Calculated properties

| Formula | Case | Functional | Remark | E_form for charge state 0 [eV] | E_form for charge state -1 [eV] |
|---|---|---|---|---|---|
| melt-quenched amorphous ZrO (atomic ratio Zr:O = 33.3:66.7) | La(Zr), mean over sites, Fermi level at the valence band's top, against double hcp La and ω-Zr | DFT (r2SCAN) | the same calculation in HSE06 failed its lab check; a learned potential made the glass | 3.17 | 3.52 |